Calculated properties

r²SCAN+rVV10 run on K2TcI2Cl4 (C2/m, monoclinic) finished: magnetic moment = 0.0 μ_B/atom
r2SCAN run on MgSc2HfO6 (R3, rhombohedral) finished: largest squared electromechanical coupling factor for thickness-shear vibration = 0.2 %, largest thin-film piezoelectric coefficient e31,f = 0.28 C m⁻², max. energy harvesting FoM = 0.55 GPa
HSE06 run on La3GaOS5 (Pnma, orthorhombic) finished: high-frequency relative permittivity = 6.06, refractive index = 2.46, birefringence Δn = 0.033, electronic zero-frequency reflectivity R(0) = 0.178, electronic contribution to the polarizability = 33.0 Å³ per formula unit
r²SCAN+rVV10 run on SbSe2 (C2/m, monoclinic), at 300 K finished: cutoff frequency for 50% of the phonon heat transport in 100 nm grains = 40 cm^-1, cutoff frequency for 90% of the phonon heat transport in 100 nm grains = 107 cm^-1